Simulation summary

Ta3Fe20B6 (space group Fm-3m, cubic) by DFT (r2SCAN) -> total spin moment per formula unit 42.84 μB
EuGeN2 (space group P3m1, trigonal) by SCAN (remark: another spin order may be lower) -> total spin moment per formula unit 6.75 μB
Ti4As3 (space group I-43d, cubic) by DFT (PBEsol) -> total spin moment per formula unit 0.00 μB
V2FeO3F3 (space group P21) by PBE+U (remark: another spin order may be lower) -> total spin moment per formula unit 7.00 μB
NbTeSeBr2 (space group P-1) by r²SCAN+D4 -> total spin moment per formula unit 0.00 μB
Ti4Ge2C3 (space group R-3m, rhombohedral) by DFT (r2SCAN) -> total spin moment per formula unit 0.00 μB
Nb20Co3Pt6Al (space group P2/m, monoclinic) by DFT (r2SCAN) (remark: the magnetic order is undecided) -> total spin moment per formula unit 0.00 μB
LaHf2F11 (space group Ibam, orthorhombic) by DFT (r2SCAN) -> total spin moment per formula unit 0.00 μB
BaCdTl3 (space group I4mm, tetragonal) by DFT (r2SCAN) -> total spin moment per formula unit 0.00 μB
Ni2Bi (space group Cmcm) by r²SCAN+rVV10 (remark: the magnetic order is undecided) -> total spin moment per formula unit 0.59 μB
TiMoB (space group Cmcm) by DFT (r2SCAN) -> total spin moment per formula unit 0.00 μB
Ba2MnP2O8 (space group C2/m, monoclinic) by hybrid DFT (HSE06) (remark: another spin order may be lower) -> total spin moment per formula unit 5.00 μB
Fe2PtNi (space group P2/m, monoclinic) by DFT (PBE) (remark: another spin order may be lower) -> total spin moment per formula unit 6.35 μB
MnGeS2 (space group Pmmm, orthorhombic) by DFT (LDA) -> total spin moment per formula unit 0.00 μB
BaCaRu2O6 (space group I-42m, tetragonal) by DFT (PBE) (remark: another spin order may be lower) -> total spin moment per formula unit 3.85 μB
CaBi2 (space group Cmcm) by r²SCAN+rVV10 -> total spin moment per formula unit 0.00 μB
Fe12ZnInGe2 (space group I4/mmm, tetragonal) by DFT (r2SCAN) (remark: another spin order may be lower) -> total spin moment per formula unit 29.96 μB
MnSnSb2O8 (space group Cmmm, orthorhombic) by DFT (r2SCAN) -> total spin moment per formula unit 0.00 μB
La2MoO6 (space group I-42m) by r²SCANh -> total spin moment per formula unit 0.00 μB
V3Mn4Ga (space group R-3m) by DFT (r2SCAN) (remark: doubtful) -> total spin moment per formula unit 4.98 μB
rubidium triborate (RbB3O5) (space group Cc, monoclinic) by DFT (r2SCAN) -> total spin moment per formula unit 0.00 μB
NpRu2Si2 (space group I4/mmm) by DFT (PBEsol) (remark: other calculations of this phase find no net moment) -> total spin moment per formula unit 3.43 μB
Ba4Sb2Te (space group Cc, monoclinic) by r²SCAN+rVV10 -> total spin moment per formula unit 0.00 μB
NaCu2Si (space group P63/mmc, hexagonal) by DFT (r2SCAN) -> total spin moment per formula unit 0.00 μB